Simulation summary

Q: What does r²SCAN give for orthorhombic AuGa2Sc [Cmcm]?
A: The modulus of rigidity (G) is 44.5 GPa, the Young's modulus is 118 GPa, the lateral contraction ratio ν is 0.32, the density is 9.01 g/cc, the bulk modulus is 109 GPa and the A^U is 0.57.

Task: estimate the r²SCAN result for Ba4N2HI [R-3m] (+1.5% uniaxial strain along [0001]).
Answer: cell length a 4.103 angstrom, unit-cell parameter c 46.33 angstrom, density 5.202 g/cc, average nearest-neighbor distance ⟨dNN⟩ 2.937 angstrom, minimum distance from I to its nearest neighbors 3.661 angstrom and maximum first-shell bond length around iodine 3.661 angstrom

Task: estimate the r²SCAN result for tetragonal Fe2GaZr2 [P4/mbm].
Answer: ΔHf -0.2 eV/atom

Task: estimate the r²SCAN+rVV10 result for grossite CaAl4O7(100) grown on orthorhombic SrCaSn(100).
Answer: interfacial work of separation 1.00 J m-2, shortest film–substrate distance 2.18 angstrom and dipole-induced potential shift at the interface -0.43 eV

Task: estimate the r²SCAN+rVV10 result for orthorhombic Cs2Sb2Ti [Ibam].
Answer: formation energy relative to the convex hull 1 meV atom⁻¹, cohesive energy (E_coh) 3.02 eV/atom, density 4.23 g/cc and heat of formation with spin-orbit effects included -0.613 eV/atom

Task: estimate the HSE06 result for the (10-1) surface of YSc3O6 [P21/m] (ending in ScO over O, from the bulk band edges).
Answer: surface IP 7.7 eV

Q: What does r²SCAN give for orthorhombic Cu4Er3Ge4 [Immm]?
A: The imaginary dielectric function ε2 (interband only) at 3 eV is 17 and the imaginary dielectric function ε2 (interband only) at 5 eV is 9.4.

Task: estimate the r²SCAN result for a randomly mixed alloy of RuAl0.5Ga0.5 [Pm-3m].
Answer: ΔHf -0.5 eV/atom

Task: estimate the SG4 result for the (110) surface of NbRuNiAl [F-43m] (4.3 Å film).
Answer: workfunction 4.3 eV

Q: What does r²SCAN give for Hf4GaP [I422]?
A: The 5d-projected electron count per Hf site in the occupied bands is 3.1, the occupied Hf 5d band centre relative to EF is -1.73 eV, the 4s-projected electron count per Ga site in the occupied bands is 1.1, the occupied Ga 4s band centre relative to EF is -6.72 eV, the 4p-projected electron count per Ga site in the occupied bands is 2.5 and the occupied Ga 4p band centre relative to EF is -2.87 eV.

Task: estimate the GGA-PBEsol result for orthorhombic AgGe3Rh2Sc3 [Amm2].
Answer: density of states within about 0.4 eV of the Fermi energy 0.529 states/eV per atom, shear modulus (VRH average) 66.89 GPa, E_Hill 172.7 GPa, Poisson's ratio (Voigt–Reuss–Hill average) 0.291, aggregate compressional wave velocity VP 5.546 km/s and shear sound speed (polycrystalline) 3.010 km/s

Q: What does r²SCAN+U give for AlTiO3 [P1]?
A: The 11 component of the elastic stiffness tensor in Voigt notation is 374 GPa, the 12 component of the elastic stiffness tensor in Voigt notation is 161 GPa, the 13 component of the elastic stiffness tensor in Voigt notation is 147 GPa, the 22 component of the elastic stiffness tensor in Voigt notation is 374 GPa, the 23 component of the elastic stiffness tensor in Voigt notation is 144 GPa and the 33 component of the elastic stiffness tensor in Voigt notation is 387 GPa.

Task: estimate the MACE-MPA-0 (machine-learned potential) result for monoclinic BaP2Pt [P2/m].
Answer: compression modulus 74 GPa

Q: What does HSE06, as a correction to r²SCAN+rVV10 give for the (001) face of tetragonal AlCuHg2Se4 [I-42m] (against: water)?
A: The surface ionization energy I from DFT-HSE06 is 5.42 eV and the surface HSE06 electron affinity is 4.55 eV.

Task: estimate the r²SCAN+rVV10 result for monoclinic Br2Cl3FRb6 [C2/m].
Answer: volume 35 A^3/atom

Q: What does r²SCAN give for trigonal Al2GaPd2 [P-3m1]?
A: The dNN(Pd–Al) is 2.51 angstrom and the dNN(Pd–Ga) is 2.57 angstrom.

Task: estimate the r²SCAN result for hexagonal AgGa3PdRhY3 [P-6] (uniaxial strain ε = +0.75% along [11-20]).
Answer: average lateral strain -0.287 %

Q: What does r²SCAN+rVV10 give for orthorhombic PtSe2 [Pbca]?
A: The band-gap shift per unit pressure is -151 meV/GPa, the calculated dE_g/d ln V is 4.59 eV, the calculated volume deformation potential of the minimum direct band gap is 7.16 eV and the bulk modulus is 30.3 GPa.

Q: What does r²SCAN+U give for trigonal CsFeO8S2 [P-3]?
A: The magnetic moment is 0.0 Bohr magnetons per atom.

Experimentally, BaPt2Sb2 (CaBe2Ge2 type, P4/nmm) has a band gap of 0 eV (a metal, no gap).
Task: estimate the HSE06 result for monoclinic BaPt2Sb2 [P21/m].
Answer: calculated bandgap energy 0.0 eV

Task: estimate the HSE06 result for Sr2LaNbO6 [C2/m].
Answer: cell length a 10.18 angstrom, lattice constant b 5.965 angstrom, unit-cell parameter c 5.996 angstrom, density 5.537 g/cc, average nearest-neighbor distance ⟨dNN⟩ 2.135 angstrom and conventional-cell β 124.1 °

Task: estimate the r²SCAN result for RaLa2CoS5 [I4/mcm].
Answer: 5d-projected electron count per La site in the occupied bands 1.8, 4f-projected electron count per La site in the occupied bands 0.2, lanthanum 4f band centre (filled states only, valence band top at zero) -1.63 eV, 3d-projected electron count per Co site in the occupied bands 7.4, cobalt 3d band centre (filled states only, valence band top at zero) -2.36 eV and 3p-projected electron count per S site in the occupied bands 4.9

Task: estimate the r²SCAN result for the (31-42) face of rhombohedral B3InO9Sr3 [R-3] (terminated by SrO (out of Sr3B3O5) over O, O, Sr2B3O4 (out of Sr3B3O5) and 2 O).
Answer: outward relaxation of surface O atoms relative to the slab center 0.00 angstrom and outward relaxation of surface Sr atoms relative to the slab center -0.21 angstrom

Q: What does r²SCAN+rVV10 give for LaPrGeCl2 [P3m1] (remark: 4f levels left out)?
A: The formation energy relative to the convex hull is 18 meV atom⁻¹ and the density is 4.85 g/cc.